DFT results

Calculations on cubic scandium molybdate (Ia-3d) with r2SCAN yield a formation energy per atom of -2.62 eV per atom. Calculations on K2NiF4-type strontium orthotitanate (-1.5% axial strain in the [001] direction) with PBE0 yield a theoretical min. direct gap of 4.401 eV. With linear response in PBEsol, we obtain for PdAu2 (Immm) a dimensionless e-ph coupling constant of 0.08. With PBE, we obtain for KOs2O6 (Fm-3m) a magnetization M of 0.00 Bohr magnetons per atom.